According to r²SCAN, La2ScY [C2/m, No. 12] has an energy of cohesion of 3.94 eV per atom and a crystallographic density Dx of 5.28 g/cm^3. According to r²SCAN, FeIO6Rb [P312, No. 149] has an energy of cohesion of 3.64 eV per atom, a crystallographic density Dx of 4.28 g/cm^3 and a formation enthalpy with spin-orbit coupling of -0.995 eV per atom. As measured, GaP (F-43m) has a cohesive energy of 3.56 eV per atom. According to AFQMC, wurtzite GaP [P63mc] has an energy of cohesion of 3.757 eV per atom. According to r²SCAN, ordered Sr1.5Ca0.5Zn [P4mm, No. 99] has an energy of cohesion of 1.87 eV per atom and a crystallographic density Dx of 3.39 g/cm^3.